Simulation summary

MgSn2O5 (space group Cmcm), 600 K by r2SCAN → lattice thermal conductivity within one 100 nm grain (a) 3.6 W/(m K), lattice thermal conductivity within one 100 nm grain (b) 3.0 W/(m K), lattice thermal conductivity within one 100 nm grain (c) 3.4 W/(m K)
Ni5O6 (space group C2/m), 600 K by r²SCAN+U → lattice thermal conductivity within one 100 nm grain (a) 4.3 W/(m K), lattice thermal conductivity within one 100 nm grain (b) 4.5 W/(m K), lattice thermal conductivity within one 100 nm grain (c) 3.9 W/(m K)